Computed values

* Hf3GaC2 [P63/mmc]: DFT (r2SCAN) volume of the unit cell 180.0 Å³, number of formula units Z 2
* MoMn3S4 [P-43m, No. 215]: MACE-MPA-0 (machine-learned potential) unit cell volume (8 atoms) 162.6 Å³
* TiWNbC3 [P3m1, No. 156]: DFT-PBEsol conventional cell volume 62.23 Å³, number of atoms in the cell 6, volume per atom 10.37 Å³
* K7NaNb8O16F16 [Pm]: r²SCANh unit cell volume 729.1 Å³, number of atoms in the cell 48
* Bi2FeScO6 [P4/mmm]: DFT-PBEsol cell volume V 118.6 Å³, number of formula units Z 1
* BaAg3P [P3m1, No. 156]: DFT (r2SCAN) volume of the unit cell 347.1 Å³, number of atoms in the cell 15
* Pt5NiSnSi2 [I-4m2, No. 119]: BEEF-vdW unit-cell volume 304.7 Å³, number of atoms in the cell 18
* Ba5N2F4 [P3m1]: hybrid DFT (HSE06) cell volume V (Z = 1) 250.8 Å³
* Si2O3H2 [R-3, No. 148]: rev-vdW-DF2 unit-cell volume (hexagonal axes) 1045 Å³, number of formula units Z 12, volume per atom 12.44 Å³
* Ag2ZnSiSSe3 [Cm]: PET-OMat-S (machine-learned potential) cell volume (Z = 2) 383.2 Å³
* Nb4NiInC2 [P-6m2, No. 187]: DFT (r2SCAN) unit cell volume (Z = 1) 116.5 Å³
* Rh2PtGa [P4/mmm]: DFT-PBEsol volume of the conventional unit cell (Z = 1) 55.92 Å³
* NaErCl4 [P2/c, No. 13]: DFT-PBEsol unit cell volume 322.8 Å³, number of atoms in the cell 12
* CaMgSn2P4 [I-4, No. 82]: r²SCANh cell volume V (16 atoms) 428.5 Å³
* CuZn2(PO4)2 [P-1]: DFT (r2SCAN) volume of the unit cell 143.8 Å³, number of atoms in the cell 13
* VB2O4 [Cc]: r²SCAN+U conventional cell volume 796.3 Å³, number of formula units Z 12, volume per atom 9.480 Å³
* WNbSeTe3 [P3m1, No. 156]: SCAN+rVV10 cell volume V 296.5 Å³, number of atoms in the cell 12
* RbCd2AsSe [I-4m2, No. 119]: DFT-PBE unit-cell volume 351.1 Å³, number of formula units Z 2, volume per atom 35.11 Å³
* Zr3CN2 [P-3m1, No. 164]: DFT-PBEsol cell volume 72.71 Å³, number of atoms in the cell 6, volume per atom 12.12 Å³
* KInTe2 [I4/mcm]: PET-OMat-S (machine-learned potential) volume of the conventional unit cell (16 atoms) 584.0 Å³
* TiNbCo3Al3 [R-3m, No. 166]: DFT-PBEsol volume of the unit cell (hexagonal axes) 315.9 Å³, number of formula units Z 3
* CoNiCu [Cm, No. 8]: DFT-PBEsol cell volume 128.5 Å³, number of formula units Z 4
* PbCd2SSe2 [P3m1]: PET-OMat-S (machine-learned potential) unit cell volume 296.6 Å³, number of formula units Z 2
* BaGd2Te3 [C2/m, No. 12]: PET-OMat-S (machine-learned potential) cell volume 415.8 Å³, number of formula units Z 2
* Ag18Bi5TaSe18 [P1, No. 1]: r²SCAN+rVV10 cell volume (42 atoms) 989.1 Å³
* Cs3ScF6 [Fm-3m, No. 225]: SevenNet-0 (machine-learned potential) cell volume (Z = 4) 936.7 Å³
* CaZrAs2O8 [C2/m, No. 12]: DFT (r2SCAN) conventional cell volume (24 atoms) 341.2 Å³, volume per atom 14.22 Å³
* VWS3Se [P3m1, No. 156]: r²SCAN+D3(BJ) unit cell volume 219.6 Å³, number of atoms in the cell 12
* YHTeSe [Pm, No. 6]: DFT (LDA) unit cell volume (Z = 2) 201.0 Å³
* Sc5Si6 [Cmcm, No. 63]: DFT (r2SCAN) cell volume V (44 atoms) 777.0 Å³
* CeIn3 [Pm-3m, No. 221]: BEEF-vdW conventional cell volume 108.5 Å³, number of formula units Z 1
* Ga3AlSbAs3 [Pm, No. 6]: GFN1-xTB (tight binding) conventional cell volume (8 atoms) 196.5 Å³